Simulation summary

We ran r2SCAN+rVV10 on LiMg2Ga2AlTe5 in Cmcm and found that its total spin moment is 0.00 μB per formula unit. We ran HSE06 hybrid DFT on Cu4O3 in I41/amd (remark: other calculations of this phase find no net moment) and found that its total spin moment is 2.00 μB/formula unit.